First-principles data

Ba6ZnCo5Si6O24 in P1 / r2SCAN+U / mean Bader basin volume (Ba): 24.9 Å³ / mean Bader basin volume (Zn): 11.0 Å³ / mean Bader basin volume (Co): 11.6 Å³ / mean Bader basin volume (Si): 2.8 Å³ / mean Bader basin volume (O): 16.3 Å³
Y4Pd12P in Im-3m / r2SCAN meta-GGA / mean Bader basin volume (Y): 13.8 Å³ / mean Bader basin volume (Pd): 18.7 Å³ / mean Bader basin volume (P): 12.4 Å³
MgHf2Ir3 in P4/mmm / r2SCAN meta-GGA / mean Bader basin volume (Mg): 5.2 Å³ / mean Bader basin volume (Hf): 11.9 Å³ / mean Bader basin volume (Ir): 23.6 Å³
ordered Rb0.6Li0.4F in I4/mmm / r2SCAN meta-GGA / mean Bader basin volume (Rb): 24.6 Å³ / mean Bader basin volume (Li): 3.0 Å³ / mean Bader basin volume (F): 16.2 Å³
Ag3Sn in Cmcm / r2SCAN meta-GGA / mean Bader basin volume (Ag): 18.1 Å³ / mean Bader basin volume (Sn): 20.9 Å³
C6H9Cl3O3 in P21 / r2SCAN+rVV10 / mean Bader basin volume (C): 7.3 Å³ / mean Bader basin volume (H): 6.2 Å³ / mean Bader basin volume (O): 15.1 Å³ / mean Bader basin volume (Cl): 28.4 Å³
PdCuZn in I4mm / r2SCAN meta-GGA / mean Bader basin volume (Pd): 16.3 Å³ / mean Bader basin volume (Cu): 11.9 Å³ / mean Bader basin volume (Zn): 11.4 Å³
ordered Mg0.5Zn0.5Te in Pmc21 / r2SCAN+rVV10 / mean Bader basin volume (Mg): 7.5 Å³ / mean Bader basin volume (Zn): 17.0 Å³ / mean Bader basin volume (Te): 49.2 Å³
Cr5Mn4 in I4/mmm / r2SCAN meta-GGA / mean Bader basin volume (Cr): 13.8 Å³ / mean Bader basin volume (Mn): 14.3 Å³
HfCo2SiC in Cmcm / r2SCAN meta-GGA / mean Bader basin volume (Hf): 12.3 Å³ / mean Bader basin volume (Co): 11.6 Å³ / mean Bader basin volume (Si): 12.3 Å³ / mean Bader basin volume (C): 11.3 Å³
Mg6Ag10Zn in P-31m / r2SCAN meta-GGA / mean Bader basin volume (Mg): 6.2 Å³ / mean Bader basin volume (Ag): 24.8 Å³ / mean Bader basin volume (Zn): 22.5 Å³
YPt2Si in Pnma / r2SCAN meta-GGA / mean Bader basin volume (Y): 13.9 Å³ / mean Bader basin volume (Pt): 22.0 Å³ / mean Bader basin volume (Si): 11.9 Å³
kesterite-type Cu2ZnGeSe4 / r2SCAN meta-GGA / mean Bader basin volume (Cu): 15.2 Å³ / mean Bader basin volume (Zn): 14.6 Å³ / mean Bader basin volume (Ge): 16.6 Å³ / mean Bader basin volume (Se): 28.1 Å³
Nb3Fe8Ir in P3m1 / r2SCAN meta-GGA / mean Bader basin volume (Nb): 14.3 Å³ / mean Bader basin volume (Fe): 12.2 Å³ / mean Bader basin volume (Ir): 20.0 Å³
La2PdAu3Sn2 in P3m1 / r2SCAN meta-GGA / mean Bader basin volume (La): 21.4 Å³ / mean Bader basin volume (Pd): 21.2 Å³ / mean Bader basin volume (Au): 25.2 Å³ / mean Bader basin volume (Sn): 24.6 Å³
NbNiZn in P63/mmc / r2SCAN meta-GGA / mean Bader basin volume (Nb): 14.2 Å³ / mean Bader basin volume (Ni): 13.8 Å³ / mean Bader basin volume (Zn): 13.1 Å³
Hf2TiNi3PdAs4 in Pm / r2SCAN meta-GGA / mean Bader basin volume (Hf): 13.3 Å³ / mean Bader basin volume (Ti): 10.4 Å³ / mean Bader basin volume (Ni): 12.7 Å³ / mean Bader basin volume (Pd): 18.5 Å³ / mean Bader basin volume (As): 20.4 Å³
SiAs4Te7 in P-3m1 / r2SCAN+rVV10 / mean Bader basin volume (Si): 17.6 Å³ / mean Bader basin volume (As): 20.7 Å³ / mean Bader basin volume (Te): 32.6 Å³
La2CuGa3Al4 in P-4m2 / r2SCAN meta-GGA / mean Bader basin volume (La): 23.0 Å³ / mean Bader basin volume (Cu): 21.1 Å³ / mean Bader basin volume (Ga): 27.2 Å³ / mean Bader basin volume (Al): 12.4 Å³
InHf4S8 in R-3m / r2SCAN+rVV10 / mean Bader basin volume (In): 28.6 Å³ / mean Bader basin volume (Hf): 12.2 Å³ / mean Bader basin volume (S): 29.1 Å³
La2Pt4Al3Ge in P-4m2 / r2SCAN meta-GGA / mean Bader basin volume (La): 21.0 Å³ / mean Bader basin volume (Pt): 28.7 Å³ / mean Bader basin volume (Al): 7.2 Å³ / mean Bader basin volume (Ge): 16.2 Å³
HgTe in F-43m / r2SCAN+rVV10 / mean Bader basin volume (Hg): 30.0 Å³ / mean Bader basin volume (Te): 39.5 Å³
Sc3Hf5N8 in R-3m / r2SCAN meta-GGA / mean Bader basin volume (Sc): 8.9 Å³ / mean Bader basin volume (Hf): 11.0 Å³ / mean Bader basin volume (N): 12.8 Å³
CuNb2O6 in P-1 / r2SCAN+U / mean Bader basin volume (Cu): 10.6 Å³ / mean Bader basin volume (Nb): 9.5 Å³ / mean Bader basin volume (O): 13.7 Å³
Zr2Co3Zn in R-3m / r2SCAN meta-GGA / mean Bader basin volume (Zr): 14.6 Å³ / mean Bader basin volume (Co): 14.8 Å³ / mean Bader basin volume (Zn): 14.8 Å³
La4IrTe2S in P2/m / r2SCAN+rVV10 / mean Bader basin volume (La): 23.3 Å³ / mean Bader basin volume (Ir): 35.2 Å³ / mean Bader basin volume (Te): 41.6 Å³ / mean Bader basin volume (S): 29.7 Å³
AmP in Fm-3m / r2SCAN meta-GGA / mean Bader basin volume (Am): 20.9 Å³ / mean Bader basin volume (P): 27.4 Å³
C14 YMg2 / r2SCAN meta-GGA / mean Bader basin volume (Y): 23.6 Å³ / mean Bader basin volume (Mg): 25.4 Å³
Cs3GeCl6 in P21/c / r2SCAN+rVV10 / mean Bader basin volume (Cs): 38.9 Å³ / mean Bader basin volume (Ge): 12.1 Å³ / mean Bader basin volume (Cl): 34.5 Å³
ZnCr2O7 in P21 / r2SCAN meta-GGA / mean Bader basin volume (Zn): 9.8 Å³ / mean Bader basin volume (Cr): 7.4 Å³ / mean Bader basin volume (O): 17.5 Å³
Au7Al in Fm-3m / r2SCAN meta-GGA / mean Bader basin volume (Au): 18.3 Å³ / mean Bader basin volume (Al): 9.4 Å³
NaNiPS4 in I4/mcm / r2SCAN meta-GGA / mean Bader basin volume (Na): 10.4 Å³ / mean Bader basin volume (Ni): 15.0 Å³ / mean Bader basin volume (P): 10.2 Å³ / mean Bader basin volume (S): 29.4 Å³